DFT results

At the vdW-DF2 level, MnPd4Ni3 (I4/mmm, No. 139) shows a net magnetization of 0.84 Bohr magnetons per atom.
According to DFT-PBEsol, Eu2Co3RuSi4 (C222, No. 21) (+3% axial strain in the [010] direction) has a DOS near EF (about ±0.2 eV) of 1.169 states/eV per atom, a spin polarization P close to the Fermi level of 63.09 %, a largest atomic spin magnetic moment of 6.620 μB, an E_strain of 5.615 meV per atom and a longitudinal stress in uniaxial tension (+) or compression (−) of 3.813 GPa.
At the r²SCAN + spin-orbit coupling level, palladium diarsenide (PdAs2) (Pa-3, No. 205) (remark: The undoped crystal's own electrons and holes change the coefficient by 10 μV/K or more up to 10²¹ per cm³ at 300 K, up to 10²¹ at 600 K and up to 10²¹ at 900 K, and the second set's often at heavier doping and lower temperature too. Those values hang on the overlap, and on giving electrons and holes the same relaxation time. r2SCAN can close a real gap. HSE06 gives these bands no gap) shows an intrinsic S at 300 K of 12 uV/K, an intrinsic S at 600 K of 21 uV/K and an intrinsic S at 900 K of 25 uV/K.
At the DFT-r2SCAN level, AgCrZrS4 (Imma) (at 300 K) shows a lattice thermal conductivity κL of 2.3 W m-1 K-1, an isotopically pure lattice thermal conductivity of 2.3 W m-1 K-1, a lattice thermal conductivity at a crystallite size of 100 nm of 1.6 W m-1 K-1, a phonon thermal diffusivity Dph of 1.2 mm²/s, a volumetric heat capacity at constant volume of 1.82 MJ/(m³ K) and a heat-capacity-weighted anharmonic phonon linewidth as a percentage of frequency of 3.2.
At the DFT-r2SCAN level, Ca3Au8Bi (P3m1, No. 156) shows a reflectance at 450 nm of 54 %, a reflectance at 550 nm of 58 %, a reflectance at 633 nm of 62 % and a reflectance at 650 nm of 63 %.
At the DFT-PBEsol level, Pd7Se2 (P21/c, No. 14) shows a ħω_p of 2.4 eV, a root mean square electron velocity on the Fermi surface of 0.26 ×10⁶ m/s, a N(EF) for both spins of 0.47 per eV per atom, a total e–ph coupling constant of 0.40, a λtr of 0.41 and a phonon energy at which the cumulative transport electron-phonon coupling reaches half its total of 10 meV.
According to r²SCAN+rVV10, Mn5GePo3 (P4/nmm, No. 129) has a formation energy per atom of -0.27 eV/atom.
At the RPA@r²SCAN level, CaBiPO6 (P312, No. 149) shows a formation energy per atom of -1.91 eV/atom.
According to DFT-r2SCAN, CaAg2Sn3 (Immm, No. 71) has an average volume per atom of 24.4 Å³ per atom.
According to r²SCAN+U+rVV10, Mg2CrBr6 (C2/m) has a net magnetization of 0.00 Bohr magnetons per atom.
According to DFT-r2SCAN, the (114) surface of Al2TeSe2 (I41md) (remark: may be polar) has a surface energy σ of 0.58 J/m^2.
According to DFT-HSE06, Mn5GaSe8 (F-43m) has a calculated energy gap for one spin direction of 0.72 eV.
According to r²SCAN + spin-orbit coupling, electrons in BiTeSe3 (P21/m, No. 11) (remark: The undoped crystal's own electrons and holes change the coefficient by 10 μV/K or more up to 10²¹ per cm³ at 300 K, up to 10²¹ at 600 K and up to 10²¹ at 900 K, and the second set's often at heavier doping and lower temperature too. Those values hang on the overlap, and on giving electrons and holes the same relaxation time. r2SCAN can close a real gap. HSE06 gives these bands no gap) has a (PF/τ)_max (300 K) of 0.20 ×10¹⁰ W/(m K² s), a (PF/τ)_max (600 K) of 0.17 ×10¹⁰ W/(m K² s) and a (PF/τ)_max (900 K) of 0.18 ×10¹⁰ W/(m K² s).
At the MACE-MPA-0 (machine-learned potential) level, As substituting for Ge (site 4 of 5) in SnGe5 (P63mc) (1 in 40) shows a substitution energy E_sub of 0.09 eV.
At the DFT-r2SCAN level, the 119Sn Mössbauer spectrum of LaYSn (I4/mmm, No. 139) shows a Sn Mössbauer isomer shift with respect to CaSnO3 or SnO2 of 1.78 mm/s, a Mössbauer quadrupole splitting of tin of 0.21 mm/s, a main component Vzz of the EFG tensor at Sn of -2.50 ×10²¹ V/m² and an EFG asymmetry (Sn) of 0.00.
According to GAM, Ba2YZrO6 (C2/m, No. 12) (+2.4% isotropic strain within the (001) plane) has a DOS near EF (about ±0.2 eV) of 0.963 states/eV per atom, an E_strain of 9.901 meV per atom and a mean in-plane stress σ∥ (positive = tensile) of 4.301 GPa.
At the DFT-r2SCAN level, Ba5Bi5O13 (C2) shows a calculated bandgap of 0.64 eV.
At the r²SCAN + spin-orbit coupling level, electrons in CsSbClF3 (I-42m, No. 121) shows a Seebeck coefficient (1e+18 cm⁻³ doping, 300 K) of -668 uV/K, a Seebeck coefficient (1e+19 cm⁻³ doping, 300 K) of -470 uV/K, a Seebeck coefficient (1e+20 cm⁻³ doping, 300 K) of -274 uV/K and a Seebeck coefficient (1e+21 cm⁻³ doping, 300 K) of -88 uV/K.
According to DFT-r2SCAN, AlMo4Se8 (F-43m) has an average Al Bader charge of 2.20 e, an average Mo Bader charge of 1.05 e and an average Se Bader charge of -0.80 e.
At the r²SCAN with hybrid band edges level, amorphous Ti0.6Y0.4O1.8 on GaN (remark: a learned potential made the glass) shows a valence band offset (hole barrier) of 0.899 eV.
According to DFT-r2SCAN, Ag3PdNi (P2/m, No. 10) (under an applied pressure of 4 GPa) (remark: doubtful) has a lowest zone-center optical phonon frequency (negative if imaginary) of 14.73 cm^-1.
At the DFT-r2SCAN level, ZrV2B6 (P6/mmm, No. 191) shows a main component Vzz of the EFG tensor at Zr of 1.94 ×10²¹ V/m², an EFG asymmetry (Zr) of 0.04, a magnitude of the Zr quadrupole coupling constant of 8.26 MHz, a max. NQR freq. (Zr) of 2.48 MHz, a main component Vzz of the EFG tensor at V of 1.57 ×10²¹ V/m² and an EFG asymmetry (V) of 0.31.
According to DFT-r2SCAN, carbon at an interstitial site (C(i)) in Pd8Cu2In (C2/m, No. 12) has an Eb of one added C atom of -0.99 eV, an excess volume of the cell with one added C atom over the pristine cell of 9.0 Å³ and a change in total magnetic moment of the cell on adding one C atom of 0.00 μB.
According to DFT-r2SCAN, a neutral Sr vacancy in SrNiN (Pnma) (site 4c at 0.01 0.25 0.01, Sr-rich) has a formation enthalpy of 3.26 eV.